Within DFT (r2SCAN), La2MoO6 in C2/c is found to have a hole Frohlich coupling of 6.81 and a mean longitudinal polar phonon of 58 meV.
Within r2SCAN+rVV10, Pnma SnS(100) on Imma MgB7(001) is found to have a work of separation of 1.82 J/m², a shortest distance across of 1.91 Å and an interface dipole of 0.01 eV.
A carbon-on-oxygen substitution in cubic Ni2Sc2O7 in #227 (site 48f at 0.34 0.12 0.12) was studied in r2SCAN with HSE06 band edges (remark: further charges may be stable), where its unpaired electrons (charge +3) equals 1.
CaMg5Ga2 in Immm was studied in DFT (r2SCAN), where its interband ε2 (3 eV) equals 12 and its interband ε2 (5 eV) equals 2.3.